When IrMn3Nb2 in P63/mmc is calculated with r²SCAN+DMFT at 600 K with a fixed double counting, paramagnetic, with an assumed rate for phonons (remark: with mostly assumed scattering), the electrical resistivity at 600 K from dynamical mean-field theory is 75 μΩ-cm. When Ta9Fe21Al10 in P4/m (double counting: fixed, bands: r2scan, kelvin: 600) is calculated with r²SCAN+DMFT at 600 K with a fixed double counting, paramagnetic, with an assumed rate for phonons, the electrical resistivity at 600 K from dynamical mean-field theory is 1900 μΩ-cm and the DMFT thermopower in the paramagnetic state at 600 K is -89 μV K⁻¹.